With r²SCAN+rVV10, we obtain for Ag2AsS2 (space group C2/m, monoclinic) a heat of formation of -0.1 eV per atom.
Calculations on MnMoO6Sr2 (space group R-3, rhombohedral) with r2SCAN meta-GGA yield a heat of formation of -2.7 eV per atom.